DFT results

Calculations on Ti3W (space group P21/m, #11) with r²SCAN yield a cell volume V (8 atoms) of 134.5 Å³.
With GGA-PBE, we obtain for ordered Hf0.5Ti0.5GeO4 (space group I-4m2, #119) a cell volume V (24 atoms) of 275.8 Å³.
With LDA, we obtain for Pb3S2Se (space group I4/mmm) a cell volume V of 304.5 Å³ and a number of atoms in the cell of 12.
Calculations on RbAlF2Cl2 (space group P4/mmm) with GGA-PBEsol yield a cell volume V (Z = 1) of 113.7 Å³ and a volume per atom of 18.96 Å³.
Calculations on CuO (space group F-43m) with r²SCAN yield a cell volume V of 89.32 Å³ and a number of atoms in the cell of 8.
Calculations on L12 CuPt3 (space group Pm-3m, #221) with GGA-PBEsol yield a cell volume V of 56.91 Å³ and a number of formula units Z of 1.
Calculations on MgCr2O4 (space group Cmcm) with vdW-DF2 yield a cell volume V (Z = 4) of 279.4 Å³.
Calculations on NaLi2BiBr6 (space group R3, #146) with r²SCAN yield a cell volume V (hexagonal axes, Z = 3) of 847.4 Å³.
Calculations on K3PdP2I (space group P21/m, #11) with r2SCAN+rVV10 yield a cell volume V (Z = 2) of 421.8 Å³ and a volume per atom of 30.13 Å³.
With SG4, we obtain for L10 VRh a cell volume V (Z = 1) of 26.44 Å³.
Calculations on C15 ZrV2 (space group Fd-3m, #227) with GGA-PBE yield a cell volume V of 398.2 Å³ and a number of formula units Z of 8.
Calculations on V3C2Si (space group P63/mmc, #194) with PET-MAD-S 1.6 (machine-learned potential) yield a cell volume V of 125.9 Å³ and a number of atoms in the cell of 12.
With SevenNet-0 (machine-learned potential), we obtain for Ce2YScO6 (space group P3m1) a cell volume V of 140.8 Å³ and a number of atoms in the cell of 10.
Calculations on EuCdGeSe4 (space group Ama2, #40) with GGA-PBEsol yield a cell volume V of 727.2 Å³ and a number of atoms in the cell of 28.
Calculations on Ra3Pd2AgHg3 (space group P-62m, #189) with r²SCAN yield a cell volume V of 268.0 Å³, a number of formula units Z of 1 and a volume per atom of 29.78 Å³.
Calculations on Hf3Ti3GeSi2 (space group P-62m) with GGA-PBEsol yield a cell volume V of 152.4 Å³ and a number of formula units Z of 1.